Cs4SrMg3F12 [R-3m] by DFT-r2SCAN → cell volume V (hexagonal axes) 1053 Å³, number of atoms in the cell 60
FeNi8 [I4/mmm] by DFT-r2SCAN → cell volume V 191.2 Å³, number of atoms in the cell 18
V2ReMn [P4/mmm] by DFT-r2SCAN → cell volume V 54.24 Å³, number of formula units Z 1, volume per atom 13.56 Å³
wurtzite AlAs [P6_3mc] by GFN1-xTB (tight binding) → cell volume V (4 atoms) 86.75 Å³